First-principles data

With r2SCAN+rVV10, we obtain for Pm-3m LaAlO3(110), distorted by relaxation, on Pm-3m RuAl(110) (remark: an idealized interface; this method failed its lab check) an inverse interface capacitance with frozen ions of -0.9 m²/F and an added equivalent oxide thickness with frozen ions of -0.3 Å.

Calculations on cubic ZrO₂(110) (distorted by relaxation) on a FeCo(110) substrate with r2SCAN+rVV10 (remark: an idealized interface; this method failed its lab check) yield an inverse interface capacitance with frozen ions of -0.6 m²/F and an added equivalent oxide thickness with frozen ions of -0.2 Å.